Computed values

formula  symmetry  case  method  bulk modulus K [GPa]  experimental value
wurtzite GaP  #186  on the lattice of AlP  GFN1-xTB (tight binding)  84  unstrained GaP (zincblende, F-43m): bulk modulus 88.7 GPa
Mg3TeO6  R-3  -  DFT-r2SCAN  137  -